DFT results

Pd₂NiCo (P6̄m2), double counting: fixed, bands: r2scan, kelvin: 600 by r2SCAN+DMFT at 600 K with a fixed double counting, paramagnetic => charge gap of the paramagnetic DMFT solution 0.0 eV
GaCo₂La (Pmma), double counting: fixed, bands: pbesol, kelvin: 600 by PBEsol+DMFT at 600 K with a fixed double counting, paramagnetic => charge gap of the paramagnetic DMFT solution 0.0 eV, ratio of the DMFT effective mass to the band mass 1.67, DMFT electronic specific heat coefficient per formula unit 20.9 mJ/(mol K²), largest dynamically screened local magnetic moment along a single axis in the paramagnetic phase (DMFT) 0.52 μ_B, largest equal-time local moment ⟨m_z²⟩^(1/2) from dynamical mean-field theory (DMFT) 1.52 μ_B